Task: estimate the r2SCAN meta-GGA result for monoclinic Sc4Mg5Ag2 (P2/m, monoclinic).
Answer: volume-specific absorption cross-section σ_abs/V of a small sphere in H₂O (400–700 nm) 26 μm²/μm³ and volume-specific absorption cross-section σ_abs/V of a small sphere in H₂O (700–1350 nm) 5.4 μm²/μm³

Q: What does GGA-PBEsol give for trigonal TlMgSbBr6 (P-31c, trigonal)?
A: The volume per atom is 34 Å3/atom.

Task: estimate the r2SCAN meta-GGA result for an isolated Co solute atom in Cu2Sb-type MnAlGe (P4/nmm, tetragonal) (remark: it replaces Mn; with a chemical potential of -0.49 eV for the replaced atom).
Answer: impurity solution energy relative to its pure element -0.20 eV

Q: What does RPBE give for the orthorhombic CaNi35Zn22Ge6 (001) surface (Cmmm, orthorhombic)?
A: The ΔE_ads of undissociated CO2 at the RPBE level is -0.38 eV.

Q: What does r²SCAN+U give for triclinic SrBiCr2O6 (P1, triclinic)?
A: The magnetization M is 0.0 μB per atom.

Task: estimate the HSE06 hybrid DFT result for the monoclinic Sc2Ni2Si (010) surface (C2/c, monoclinic) (film thickness 5.0 Å).
Answer: WF 3.7 eV

Task: estimate the r2SCAN meta-GGA result for Mg2Ru2Sn (P4/mbm).
Answer: magnetization M 0.1 μB per atom

Q: What does r2SCAN meta-GGA give for zircon-type ScVO4 (I41/amd, tetragonal) (external pressure of 8 GPa)?
A: The frequency of the lowest Γ-point optical mode (negative values denote imaginary frequencies) is 51.45 1/cm.

Q: What does r2SCAN meta-GGA give for the orthorhombic ZrAu3 (021) surface (Pmmn, orthorhombic) (terminated by ZrAu3 over ZrAu3)?
A: The surface energy σ is 1.2 J/m².

Task: estimate the r2SCAN meta-GGA result for triclinic SrAl4SnO2(BO3)4 (P-1, triclinic).
Answer: theoretical density 3.28 g cm⁻³, energy relative to competing phases 109 meV/atom and cohesive energy of the solid 6.30 eV atom⁻¹

Task: estimate the r²SCAN+D3(BJ)-ATM result for Cu2Al2TeSeS2 (P1).
Answer: electron effective mass 0.24 m_0

Q: What does r2SCAN meta-GGA give for tetragonal MgAu4Zn2 (I4/mmm, tetragonal)?
A: The interband ε2 averaged over 800–2500 nm is 42.

Task: estimate the r2SCAN meta-GGA result for Au2Zn (P63/mmc).
Answer: interband ε2 averaged over 800–2500 nm 15

Task: estimate the r2SCAN meta-GGA result for orthorhombic MoPd4Au (Pmmm, orthorhombic).
Answer: elastic constant C11 327 GPa, elastic constant C12 171 GPa, elastic constant C13 118 GPa, elastic constant C22 271 GPa, elastic constant C23 160 GPa and elastic constant C33 312 GPa

Task: estimate the r²SCAN shifted to the HSE06 gap result for tetragonal Sr3Cu2Sc2O5Se2 (I4/mmm, tetragonal).
Answer: refractive index n (λ → ∞) 2.27, ion-clamped dielectric constant 5.15, real part of the complex refractive index at 589 nm 2.38, Δn (long-wavelength limit) 0.029, birefringence at a wavelength of 589 nm 0.048 and Abbe value 13

Q: What does r2SCAN meta-GGA give for monoclinic Sn3Si4 (C2/m, monoclinic)?
A: The a-axis lattice constant is 7.270 Å, the b is 4.197 Å and the length of lattice vector c is 24.13 Å.

Q: What does r²SCAN and r²SCAN+rVV10 give for trigonal MgZnTe2 (P3m1, trigonal) (remark: signs depend on the cell's orientation)?
A: The electro-optical coefficient r33 is -2.61 pm/V, the electro-optical coefficient r22 is 1.89 pm/V, the electro-optical coefficient r13 is 1.43 pm/V and the electro-optical coefficient r51 is 1.19 pm/V.

Q: What does r²SCAN with HSE06 band edges give for antisite nitrogen on the gallium sublattice (N_Ga) in chalcopyrite GaAlN2 (in the growth regime where the defect forms most readily) (remark: further charges may be stable)?
A: The formation energy (EF = Eg/2) is 9.30 eV.

Q: What does LDA+U give for tetragonal Y2PdAg (P4/mmm, tetragonal)?
A: The theoretical band-gap energy is 0.0 eV.

Q: What does r2SCAN meta-GGA give for hexagonal Er(ClO4)3 (P63/m, hexagonal) (remark: 4f levels left out)?
A: The theoretical minimum direct band gap is 6.03 eV.

Q: What does DD-RSH-CAM give for N on O's site in NaPbB5O9 (P21/c) (site 4e at 0.43 0.63 0.73)?
A: The (0/-) defect level above the top of the valence band is 2.88 eV and the (0/-) defect level below the bottom of the conduction band is 4.97 eV.

Task: estimate the r²SCAN+U+rVV10 result for orthorhombic La4NiO8 (Cmmm, orthorhombic).
Answer: theoretical minimum direct band gap 1.09 eV

Task: estimate the HSE06 hybrid DFT result for TiCr5 (C2/m).
Answer: frequency of the lowest Γ-point optical mode (negative values denote imaginary frequencies) 195.3 1/cm

Task: estimate the r2SCAN meta-GGA result for Ba6Zn2Ga (Immm).
Answer: number of electrons outside the atoms per formula unit 0.36